Simulation summary

With r2SCAN+rVV10 with HSE06 band edges, we obtain for O-site Cl in β-tellurium(IV) oxide (Pbca) (8c site at fractional coordinates (0.21, 0.08, 0.67), growth optimized for forming this defect) a formation energy ΔEf with the Fermi level at the center of the bandgap of 1.14 eV. With r2SCAN+rVV10 with HSE06 band edges, we obtain for Er on Cd's site in CaAl2Si2-type BaCd2As2 (P-3m1) (in the growth that favours it most) a formation energy ΔEf with the Fermi level at the center of the bandgap of 0.65 eV. Calculations on H in an interstitial position in BeSe₄Zn₃ (P4̄3m) (in the growth environment that most promotes this defect) with r2SCAN with HSE06 band edges yield a formation energy ΔEf with the Fermi level at the center of the bandgap of 2.35 eV. Calculations on O-site F in monocalcium silicate-walstromite (Wyckoff 2i, x = 0.45, y = 0.69, z = 0.86, growth conditions giving the defect its lowest formation energy) with r2SCAN with HSE06 band edges yield a formation energy ΔEf with the Fermi level at the center of the bandgap of 1.32 eV. Calculations on Li-site Fe in AsBaLi (P6̄m2) (in the growth environment that most promotes this defect) with r2SCAN+rVV10 with HSE06 band edges yield a formation energy ΔEf with the Fermi level at the center of the bandgap of 0.66 eV. Calculations on interstitial H in RbAlSiO4 (Pna21) (in the growth that favours it most) with r2SCAN with HSE06 band edges yield a formation energy ΔEf with the Fermi level at the center of the bandgap of 1.65 eV. Calculations on As-site P in AsSr (P6̄2m) (2e site, x = 0, y = 0, z = 0.3, in the growth limit that most favours the defect) with r2SCAN+rVV10 with HSE06 band edges yield a formation energy ΔEf with the Fermi level at the center of the bandgap of 0.07 eV. Calculations on O-site Cl in Mo₄O₁₅Y₂ (P2₁/c) (4e site, x = 0.28, y = 0.65, z = 0.08, in the growth limit that most favours the defect) with r2SCAN with HSE06 band edges (remark: further charges may be stable) yield a formation energy ΔEf with the Fermi level at the center of the bandgap of 0.83 eV.